Task: estimate the DFT (PBEsol) result for substitutional ruthenium on the iron site (Ru_Fe) (site 2 of 2) in LiFeO3 (P1, #1) (1 in 6) (remark: not the ground state; doubtful).
Answer: total spin moment per cell 12 μ_B and maximum spin magnetic moment on a single atom 2.058 μ_B

Task: estimate the DD-r²SCANH result for substitutional tin on the gallium site (Sn_Ga) in CoGaB2O6 (R-3, #148) (1 in 4) (remark: doubtful: the cells may be in different spin or electronic states, so their differences needn't come from the stated change).
Answer: total spin moment per cell 15 μ_B and maximum spin magnetic moment on a single atom 3.284 μ_B

Task: estimate the DFT-LDA result for Ir substituting for I in potassium difluoroiodate (#29) (1 of 4 replaced) (remark: doubtful: the moment doesn't fit the electron count, so bands are partly filled on this k-mesh).
Answer: total spin moment per cell 0.635 μ_B and maximum spin magnetic moment on a single atom 0.302 μ_B

Task: estimate the BEEF-vdW result for Al substituting for Pb (site 3 of 3) in Pb4Hf3TiO12 (Pm) (1 in 8).
Answer: total spin moment per cell 1.001 μ_B and maximum spin magnetic moment on a single atom 0.206 μ_B

Task: estimate the DFT (PBEsol) result for a neutral missing potassium atom (v_K) (site 1 of 2) in K3Nb2BiO9 (P-3m1, #164) (30-atom cell) (remark: doubtful).
Answer: total spin moment per cell 0.217 μ_B and maximum spin magnetic moment on a single atom 0.032 μ_B

Task: estimate the r²SCAN+rVV10 result for substitutional manganese on the copper site (Mn_Cu) in chalcopyrite CuAlTe2 (1 in 8).
Answer: total spin moment per cell 4.074 μ_B and maximum spin magnetic moment on a single atom 4.017 μ_B

Q: What does DFT (r2SCAN) give for a neutral missing aluminum atom (v_Al) in ScIn2AlN4 (P3m1, #156) (32-atom cell)?
A: The total spin moment per cell is 3 μ_B.

Q: What does DFT (r2SCAN) give for a neutral missing chlorine atom (v_Cl) in KLiCu2Cl4 (I222, #23) (32-atom cell)?
A: The total spin moment per cell is 1 μ_B.

Task: estimate the r²SCAN+rVV10 result for Br substituting for S (next to 1 Pd and 2 Sn) in PdSnS4 (C2/m) (1 in 36).
Answer: total spin moment per cell 1 μ_B and maximum spin magnetic moment on a single atom 0.383 μ_B

Q: What does PBEsol+SOC give for a neutral H interstitial in SrBPO5 (P3121) (24-atom cell)?
A: The total spin moment per cell is 1 μ_B and the magnitude of the largest atomic orbital magnetic moment is 0.000 μ_B.

Task: estimate the DFT (PBEsol) result for substitutional zirconium on the tantalum site (Zr_Ta) (next to 12 Mn, 3 Ta and 1 Ti) in TiTa3Mn8 (P3m1, #156) (1 in 9) (remark: doubtful).
Answer: total spin moment per cell 3.402 μ_B

Q: What does optB86b-vdW give for substitutional hydrogen on the oxygen site (H_O) in wurtzite BeO (P63mc, #186) (1 in 36)?
A: The total spin moment per cell is 1 μ_B and the maximum spin magnetic moment on a single atom is 0.129 μ_B.

Q: What does PBE0 give for substitutional bromine on the sulfur site (Br_S) in zinc-blende BeS (F-43m, #216) (3.7% Br) (remark: doubtful)?
A: The total spin moment per cell is 0.000 μ_B and the maximum spin magnetic moment on a single atom is 0.000 μ_B.

Q: What does PBEsol+D3 give for substitutional germanium on the phosphorus site (Ge_P) in GaAlPAs (P3m1, #156) (1 in 9) (remark: doubtful)?
A: The total spin moment per cell is 0.000 μ_B and the maximum spin magnetic moment on a single atom is 0.000 μ_B.

Q: What does DFT (PBEsol) give for substitutional manganese on the copper site (Mn_Cu) in CuAl7 (P4/mmm, #123) (1 in 8) (remark: doubtful)?
A: The total spin moment per cell is 0.001 μ_B.

Q: What does PBEsol+D3(BJ) give for substitutional selenium on the fluorine site (Se_F) (next to 8 F and 4 La) in tysonite LaF3 (P-3c1, #165) (1 in 18)?
A: The total spin moment per cell is 1 μ_B and the maximum spin magnetic moment on a single atom is 0.685 μ_B.

Task: estimate the AM05 result for a neutral missing gallium atom (v_Ga) (site 2 of 2) in ordered In0.5Ga0.5N (Cc, #9) (32-atom cell).
Answer: total spin moment per cell 2.942 μ_B and maximum spin magnetic moment on a single atom 0.467 μ_B

Q: What does DFT (r2SCAN) give for a neutral missing silver atom (v_Ag) (site 2 of 2) in Sc3PdAg3O8 (C2/m, #12) (30-atom cell) (remark: doubtful)?
A: The total spin moment per cell is 0.447 μ_B and the maximum spin magnetic moment on a single atom is 0.093 μ_B.

Q: What does DFT-LDA give for substitutional chromium on the indium site (Cr_In) in Pd3In (Pm-3m, #221) (1 in 8) (remark: doubtful)?
A: The total spin moment per cell is 2.115 μ_B.

Q: What does DFT-LDA give for a neutral missing rubidium atom (v_Rb) (12-fold site) in Rb3CoH6 (Fm-3m, #225) (40-atom cell)?
A: The total spin moment per cell is 1 μ_B and the maximum spin magnetic moment on a single atom is 0.276 μ_B.

Task: estimate the SOGGA11 result for a neutral missing zinc atom (v_Zn) (next to 3 S and 1 Se) in Mg2Zn3S4Se (Cm, #8) (30-atom cell) (remark: doubtful: the moment doesn't fit the electron count, so bands are partly filled on this k-mesh).
Answer: total spin moment per cell 1.186 μ_B and maximum spin magnetic moment on a single atom 0.208 μ_B

Q: What does DFT (PBEsol) give for O substituting for F (next to 1 Sc) in ScAg2CoF7 (Imma) (1 in 28) (remark: not the ground state)?
A: The total spin moment per cell is 13 μ_B and the maximum spin magnetic moment on a single atom is 2.745 μ_B.

Task: estimate the rev-vdW-DF2 result for Ir substituting for Sr in SrSiO3 (Pm-3m) (1 in 8).
Answer: total spin moment per cell 3.002 μ_B and maximum spin magnetic moment on a single atom 2.358 μ_B

Task: estimate the DFT (r2SCAN) result for substitutional boron on the carbon site (B_C) (site 2 of 2) in Rb2PtC4N4 (C2/c, #15) (1 in 16) (remark: doubtful: the cell isn't fully relaxed).
Answer: total spin moment per cell 1 μ_B and maximum spin magnetic moment on a single atom 0.382 μ_B